tetragonal MgF2(100)/cubic RuAl(100) by r²SCAN+rVV10 (remark: an idealized interface; this method failed its lab check) => frozen-ion A/C of the interface 0.9 m²/F, clamped-ion equivalent oxide thickness change ΔEOT 0.3 angstrom